Simulation summary

Q: What does AM05 give for ordered Nb0.5Ta0.5WSi [Fmm2]?
A: The cell volume (24 atoms) is 359.0 Å³.

Q: What does DFT-PBEsol give for Cu [Fm-3m]?
A: The cell volume (4 atoms) is 45.34 Å³ and the volume per atom is 11.34 Å³.